Simulation summary

r²SCAN run on Sc3S4 (I-43d) finished: unit-cell volume = 502.3 Å³, number of formula units Z = 4, volume per atom = 17.94 Å³
r²SCAN run on Ba3CuZnSb3 (R3) finished: unit-cell volume (hexagonal axes, Z = 3) = 814.8 Å³